Computed values

Q: What does r2SCAN shifted to the HSE06 gap + spin-orbit coupling give for LiSbAt4 in C2/m?
A: The calculated onset above band gap is 0.26 eV, the onset of direct absorption at 10 per μm is 1.34 eV, the direct absorption at 589 nm is 21 per μm and the efficiency of an ideal solar cell 0.5 μm thick by direct absorption is 18.1 %.

Task: estimate the r2SCAN shifted to the HSE06 gap result for lanthanum platinum aluminum oxide (LaPtAlO6) in P312.
Answer: calculated onset above band gap 0.00 eV, onset of direct absorption at 10 per μm 0.50 eV, direct absorption at 589 nm 26 per μm and efficiency of an ideal solar cell 0.5 μm thick by direct absorption 11.4 %

Q: What does r2SCAN shifted to the HSE06 gap give for barium chromium nitride (Ba3CrN4) in Pnma?
A: The calculated onset above band gap is 0.18 eV, the onset of direct absorption at 10 per μm is 3.13 eV, the direct absorption at 589 nm is 0.00 per μm and the efficiency of an ideal solar cell 0.5 μm thick by direct absorption is 6.3 %.

Task: estimate the r2SCAN shifted to the HSE06 gap result for CuInHfSe2S in Cmcm.
Answer: calculated onset above band gap 0.20 eV, onset of direct absorption at 10 per μm 2.40 eV, direct absorption at 589 nm 9.0 per μm and efficiency of an ideal solar cell 0.5 μm thick by direct absorption 28.7 %

Q: What does r2SCAN+rVV10 shifted to the HSE06 gap give for GaSb3Se6 in Cmc21?
A: The calculated onset above band gap is 0.17 eV, the onset of direct absorption at 10 per μm is 2.09 eV, the direct absorption at 589 nm is 11 per μm and the efficiency of an ideal solar cell 0.5 μm thick by direct absorption is 27.4 %.

Task: estimate the r2SCAN+U shifted to the HSE06 gap result for WO(PO4) in P212121.
Answer: calculated onset above band gap 1.16 eV, onset of direct absorption at 10 per μm 2.24 eV, direct absorption at 589 nm 2.2 per μm and efficiency of an ideal solar cell 0.5 μm thick by direct absorption 12.2 %

Task: estimate the r2SCAN+rVV10 shifted to the HSE06 gap result for TlPdI2Br6 in P1.
Answer: calculated onset above band gap 0.24 eV, onset of direct absorption at 10 per μm 1.18 eV, direct absorption at 589 nm 17 per μm and efficiency of an ideal solar cell 0.5 μm thick by direct absorption 24.4 %

Q: What does r2SCAN shifted to the HSE06 gap give for ordered Ge0.4375Si0.5625 in Pm?
A: The calculated onset above band gap is 1.44 eV, the onset of direct absorption at 10 per μm is 2.66 eV, the direct absorption at 589 nm is 0.26 per μm and the efficiency of an ideal solar cell 0.5 μm thick by direct absorption is 7.3 %.

Task: estimate the r2SCAN+rVV10 shifted to the HSE06 gap result for K5SnSb3 in P21/c.
Answer: calculated onset above band gap 0.11 eV, onset of direct absorption at 10 per μm 1.63 eV, direct absorption at 589 nm 16 per μm and efficiency of an ideal solar cell 0.5 μm thick by direct absorption 30.5 %

Q: What does r2SCAN+rVV10 shifted to the HSE06 gap give for cesium thallium titanium selenide (CsTlTiSe3) in C2/m?
A: The calculated onset above band gap is 0.17 eV, the onset of direct absorption at 10 per μm is 2.52 eV, the direct absorption at 589 nm is 0.00 per μm and the efficiency of an ideal solar cell 0.5 μm thick by direct absorption is 14.4 %.

Q: What does r2SCAN shifted to the HSE06 gap give for yttrium niobium selenide (YNb3Se6) in P63/mcm?
A: The calculated onset above band gap is 0.83 eV, the onset of direct absorption at 10 per μm is 1.79 eV, the direct absorption at 589 nm is 34 per μm and the efficiency of an ideal solar cell 0.5 μm thick by direct absorption is 11.1 %.

Task: estimate the r2SCAN+rVV10 shifted to the HSE06 gap result for barium tin sulfide (Ba3SnS4) in Pmm2.
Answer: calculated onset above band gap 0.01 eV, onset of direct absorption at 10 per μm 3.05 eV, direct absorption at 589 nm 4.5 per μm and efficiency of an ideal solar cell 0.5 μm thick by direct absorption 32.3 %

Task: estimate the r2SCAN+U shifted to the HSE06 gap result for iron palladium oxide (FePd3O6) in Cmmm.
Answer: calculated onset above band gap 0.11 eV, onset of direct absorption at 10 per μm 1.30 eV, direct absorption at 589 nm 33 per μm and efficiency of an ideal solar cell 0.5 μm thick by direct absorption 17.3 %

Q: What does r2SCAN shifted to the HSE06 gap give for lanthanum niobium oxide (LaNb7O12) in P21/c?
A: The calculated onset above band gap is 0.25 eV, the onset of direct absorption at 10 per μm is 1.79 eV, the direct absorption at 589 nm is 16 per μm and the efficiency of an ideal solar cell 0.5 μm thick by direct absorption is 26.7 %.

Task: estimate the r2SCAN shifted to the HSE06 gap + spin-orbit coupling result for BiCdSe2Cl in C2/m.
Answer: calculated onset above band gap 0.33 eV, onset of direct absorption at 10 per μm 2.29 eV, direct absorption at 589 nm 3.8 per μm and efficiency of an ideal solar cell 0.5 μm thick by direct absorption 20.7 %

Task: estimate the r2SCAN shifted to the HSE06 gap result for barium bismuth plutonium oxide (Ba2BiPuO6) in C2/m.
Answer: calculated onset above band gap 0.52 eV, onset of direct absorption at 10 per μm 3.08 eV, direct absorption at 589 nm 0.00 per μm and efficiency of an ideal solar cell 0.5 μm thick by direct absorption 8.0 %

Task: estimate the r2SCAN+rVV10 shifted to the HSE06 gap result for RbAgPuS3 in P21/m.
Answer: calculated onset above band gap 0.10 eV, direct absorption at 589 nm 13 per μm and efficiency of an ideal solar cell 0.5 μm thick by direct absorption 27.5 %

Task: estimate the r2SCAN shifted to the HSE06 gap result for manganese gallium chromium selenide (Mn2GaCr3Se8) in R-3m.
Answer: calculated onset above band gap 0.10 eV, onset of direct absorption at 10 per μm 2.15 eV, direct absorption at 589 nm 6.6 per μm and efficiency of an ideal solar cell 0.5 μm thick by direct absorption 24.8 %

Q: What does r2SCAN+rVV10 shifted to the HSE06 gap give for lithium barium antimonide (Li3BaSb2) in C2/m?
A: The calculated onset above band gap is 0.72 eV, the onset of direct absorption at 10 per μm is 1.93 eV, the direct absorption at 589 nm is 12 per μm and the efficiency of an ideal solar cell 0.5 μm thick by direct absorption is 7.5 %.

Task: estimate the r2SCAN+rVV10 shifted to the HSE06 gap result for Rb4Th2(P2Se6)3 in P-1.
Answer: calculated onset above band gap 0.21 eV, onset of direct absorption at 10 per μm 2.91 eV, direct absorption at 589 nm 0.00 per μm and efficiency of an ideal solar cell 0.5 μm thick by direct absorption 11.7 %

Q: What does r2SCAN shifted to the HSE06 gap give for gadolinium iridium oxide (Gd6IrO12) in R-3?
A: The calculated onset above band gap is 0.04 eV, the onset of direct absorption at 10 per μm is 2.76 eV, the direct absorption at 589 nm is 0.00 per μm and the efficiency of an ideal solar cell 0.5 μm thick by direct absorption is 19.4 %.

Task: estimate the r2SCAN shifted to the HSE06 gap result for Cs3Ag2HP4O14 in P-1.
Answer: calculated onset above band gap 0.00 eV, onset of direct absorption at 10 per μm 2.41 eV, direct absorption at 589 nm 0.00 per μm and efficiency of an ideal solar cell 0.5 μm thick by direct absorption 11.2 %

Task: estimate the r2SCAN+rVV10 shifted to the HSE06 gap result for iron tantalum telluride (FeTaTe3) in P21/m.
Answer: calculated onset above band gap 0.19 eV, onset of direct absorption at 10 per μm 0.54 eV, direct absorption at 589 nm 34 per μm and efficiency of an ideal solar cell 0.5 μm thick by direct absorption 4.0 %

Task: estimate the r2SCAN shifted to the HSE06 gap result for calcium yttrium sulfide (CaY2S4) in Pnma.
Answer: calculated onset above band gap 0.66 eV, onset of direct absorption at 10 per μm 3.96 eV, direct absorption at 589 nm 0.00 per μm and efficiency of an ideal solar cell 0.5 μm thick by direct absorption 2.4 %

Task: estimate the r2SCAN+rVV10 shifted to the HSE06 gap result for CsBiSeS in R3m.
Answer: calculated onset above band gap 0.66 eV, onset of direct absorption at 10 per μm 2.71 eV, direct absorption at 589 nm 0.00 per μm and efficiency of an ideal solar cell 0.5 μm thick by direct absorption 11.3 %

Task: estimate the r2SCAN shifted to the HSE06 gap result for lithium thallium plutonium oxide (LiTl2Pu3O12) in R-3m.
Answer: calculated onset above band gap 0.40 eV, onset of direct absorption at 10 per μm 2.94 eV, direct absorption at 589 nm 0.00 per μm and efficiency of an ideal solar cell 0.5 μm thick by direct absorption 7.8 %

Task: estimate the r2SCAN shifted to the HSE06 gap result for Cu2CdGeTeS3 in Cm.
Answer: calculated onset above band gap 0.09 eV, onset of direct absorption at 10 per μm 2.15 eV, direct absorption at 589 nm 9.6 per μm and efficiency of an ideal solar cell 0.5 μm thick by direct absorption 30.5 %

Q: What does r2SCAN shifted to the HSE06 gap give for CdGeN2 in I-42d?
A: The calculated onset above band gap is 0.07 eV, the onset of direct absorption at 10 per μm is 3.24 eV, the direct absorption at 589 nm is 1.1 per μm and the efficiency of an ideal solar cell 0.5 μm thick by direct absorption is 19.4 %.

Q: What does r2SCAN shifted to the HSE06 gap give for Ba3SrBi2O9 in P-3m1?
A: The calculated onset above band gap is 0.53 eV, the onset of direct absorption at 10 per μm is 2.89 eV, the direct absorption at 589 nm is 1.6 per μm and the efficiency of an ideal solar cell 0.5 μm thick by direct absorption is 16.1 %.

Task: estimate the r2SCAN shifted to the HSE06 gap result for RbYbZrF7 in Cmcm.
Answer: calculated onset above band gap 0.05 eV, onset of direct absorption at 10 per μm 1.95 eV, direct absorption at 589 nm 54 per μm and efficiency of an ideal solar cell 0.5 μm thick by direct absorption 19.9 %

Q: What does r2SCAN+U shifted to the HSE06 gap give for manganese tin oxide (Mn5SnO8) in C2?
A: The calculated onset above band gap is 0.27 eV, the onset of direct absorption at 10 per μm is 1.92 eV, the direct absorption at 589 nm is 16 per μm and the efficiency of an ideal solar cell 0.5 μm thick by direct absorption is 24.9 %.

Task: estimate the r2SCAN+rVV10 shifted to the HSE06 gap result for cesium mercury manganese chloride (Cs2Hg2MnCl4) in I4/mmm.
Answer: calculated onset above band gap 0.42 eV, onset of direct absorption at 10 per μm 3.50 eV, direct absorption at 589 nm 0.00 per μm and efficiency of an ideal solar cell 0.5 μm thick by direct absorption 7.6 %